Calculated properties

formula  symmetry  method  remark  result
Li₂CdSnTe₃Se  Cm  r2SCAN  -  volume of the unit cell (Z = 2) 498.2 Å³
La₃AgSiS₇  P6₃  r²SCAN+rVV10  -  volume of the unit cell 546.7 Å³; number of atoms in the cell 24
Fe₅P₆TeO₂₄  P1  r²SCAN+U  -  volume of the unit cell 445.3 Å³; number of atoms in the cell 36
MgScAlTiO₆  R3  r2SCAN  -  volume of the unit cell (hexagonal axes, 30 atoms) 303.0 Å³
V₂Co₃Ni  C2  PBEsol  -  volume of the unit cell 130.5 Å³; number of atoms in the cell 12
Mg4NiRhRu2Sb4  I222  PET-OMat-S (machine-learned potential)  -  volume of the unit cell 469.5 Å³; number of formula units Z 2
ZrNiGeSi  Pm  PBEsol  -  volume of the unit cell 123.2 Å³; number of formula units Z 2; volume per atom 15.40 Å³
Sr3Co2RhIr3Ge6  F222  r2SCAN  -  volume of the unit cell (60 atoms) 1116 Å³
TiCrN₂  R3̄m  MACE-MPA-0 (machine-learned potential)  -  volume of the unit cell (hexagonal axes) 106.8 Å³; number of atoms in the cell 12; volume per atom 8.902 Å³
LaWN₃  R3m  r2SCAN  -  volume of the unit cell (hexagonal axes) 196.6 Å³; number of atoms in the cell 15; volume per atom 13.11 Å³
Cs₅AuAsP  R3m  PBEsol  -  volume of the unit cell (hexagonal axes, 24 atoms) 896.7 Å³
Al2TeO6  P42/mnm  r²SCAN+rVV10  -  volume of the unit cell (Z = 2) 171.5 Å³
SiSn  Cm  PET-OMAD-S (machine-learned potential)  -  volume of the unit cell 426.5 Å³; number of formula units Z 8; volume per atom 26.66 Å³
Co₃InSnS₂  R3̄m  PBE  -  volume of the unit cell (hexagonal axes) 332.0 Å³; number of atoms in the cell 21
ZnV2O6  C2/c  r²SCAN+U  -  volume of the unit cell 482.4 Å³; number of formula units Z 4; volume per atom 13.40 Å³
Y₄Os₂Ni₂SiGe₇  Cm  PBEsol  -  volume of the unit cell (32 atoms) 575.8 Å³
Pt₂Al  Pnma  r2SCAN  -  volume of the unit cell 174.8 Å³; number of formula units Z 4
InPS₄  I4̄  B3LYP  -  volume of the unit cell (Z = 2) 328.2 Å³
Y₄PSe₂Te  P2/m  MACE-MPA-0 (machine-learned potential)  -  volume of the unit cell (8 atoms) 201.6 Å³; volume per atom 25.20 Å³
PaB12  Fm-3m  r2SCAN  -  volume of the unit cell 421.2 Å³; number of formula units Z 4
Ba₂AuS₂Cl  C2/m  PBEsol  doubtful: the cells may differ in a second way, such as a distortion that only some of them made, so their differences needn't come from the stated change  volume of the unit cell (12 atoms) 390.6 Å³
CsLiTaNbO₆  R3m  PBEsol  -  volume of the unit cell (hexagonal axes) 402.0 Å³; number of formula units Z 3; volume per atom 13.40 Å³
La₂FeSn  Pnma  PBEsol  -  volume of the unit cell (16 atoms) 424.2 Å³
La₂Ni₄AuSi₃  P4̄m2  r2SCAN  -  volume of the unit cell 167.3 Å³; number of atoms in the cell 10; volume per atom 16.73 Å³